Simulation summary

Within r2SCAN+rVV10, spinel Lu₂CdSe₄ is found to have an isochoric specific heat at 298 K of 0.216 J/(g K).
InGaS₃ (P6₁, hexagonal) was studied in r2SCAN meta-GGA, where its isochoric specific heat at 298 K equals 0.400 J/(g K).
K₂IrCl₅·H₂O (Pnma, orthorhombic) was studied in r2SCAN meta-GGA, where its isochoric specific heat at 298 K equals 0.473 J/(g K).
aurivilliusite (Hg₂OI) was studied in r2SCAN+rVV10, where its isochoric specific heat at 298 K equals 0.169 J/(g K).
La₂MgO₂Se₂ (P4̄m2, tetragonal) was studied in r2SCAN meta-GGA, where its isochoric specific heat at 298 K equals 0.317 J/(g K).
Within r2SCAN meta-GGA, Ag₂Cr₂O₇ (C2/m, monoclinic) is found to have an isochoric specific heat at 298 K of 0.484 J/(g K).
Within r2SCAN meta-GGA, Y2MoO6 (C2/c) is found to have an isochoric specific heat at 298 K of 0.462 J/(g K).
K2Cu(SO4)Cl2 (Pnma) was studied in r2SCAN meta-GGA, where its isochoric specific heat at 298 K equals 0.633 J/(g K).
Ga2AlSb3 (I-4m2) was studied in r2SCAN+rVV10, where its isochoric specific heat at 298 K equals 0.263 J/(g K).
C14H26CoO6 (P-1) was studied in r2SCAN+rVV10, where its isochoric specific heat at 298 K equals 1.24 J/(g K).
BiI₃ (P3̄1m, trigonal) was studied in r2SCAN+rVV10, where its isochoric specific heat at 298 K equals 0.167 J/(g K).
LiNbO3-type ZnSnO3 (R3c) was studied in r2SCAN meta-GGA, where its isochoric specific heat at 298 K equals 0.417 J/(g K).
Within r2SCAN+rVV10, LaCuSe₂ (P2/m, monoclinic) is found to have an isochoric specific heat at 298 K of 0.268 J/(g K).
Within r2SCAN meta-GGA, BaPbGeO₄ (P2₁2₁2₁, orthorhombic) is found to have an isochoric specific heat at 298 K of 0.295 J/(g K).
Mg₃V₂O₈ (Cmce, orthorhombic) was studied in r2SCAN meta-GGA, where its isochoric specific heat at 298 K equals 0.763 J/(g K).
Al₂CrS₄ (P1̄, triclinic) was studied in r2SCAN meta-GGA, where its isochoric specific heat at 298 K equals 0.650 J/(g K).
Within r2SCAN meta-GGA, trigonal KLiSO₄ is found to have an isochoric specific heat at 298 K of 0.833 J/(g K).
Within r2SCAN meta-GGA, MgAgP (F-43m) is found to have an isochoric specific heat at 298 K of 0.426 J/(g K).
BaTi2F10 (C2/c) was studied in r2SCAN meta-GGA, where its isochoric specific heat at 298 K equals 0.625 J/(g K).
calcite-type MgCO₃ was studied in r2SCAN meta-GGA, where its isochoric specific heat at 298 K equals 0.878 J/(g K).
CuCoV₄O₁₂ (P1, triclinic) was studied in r2SCAN+U, where its isochoric specific heat at 298 K equals 0.634 J/(g K).
Within r2SCAN meta-GGA, Mg₂SnGeN₄ (Pmn2₁, orthorhombic) is found to have an isochoric specific heat at 298 K of 0.474 J/(g K).
CaSbF₅ (P2₁/c, monoclinic) was studied in r2SCAN meta-GGA, where its isochoric specific heat at 298 K equals 0.594 J/(g K).
Within r2SCAN+rVV10, Na₃Ca₃AlSb₄ (P6₃mc, hexagonal) is found to have an isochoric specific heat at 298 K of 0.373 J/(g K).